Compound & Space group & Theory & Result \\
\hline
intermetallic TaAu$_5$ & No. 123 & r²SCAN & incompressibility 166 GPa \\
intermetallic Mn$_2$RhCu & No. 25 & r²SCAN & enthalpy of formation -0.21 eV per atom \\
Sr2GaGeN & P21/m & r²SCAN & incompressibility 53 GPa \\
C$_7$H$_5$CuN$_3$O$_2$ & No. 62 & r2SCAN+rVV10 shifted to the HSE06 gap & n (E ∥ a, λ = 589 nm) 1.88; refractive index at 589 nm for light polarized along b 1.88; index of refraction for c-polarized light (589 nm) 1.82 \\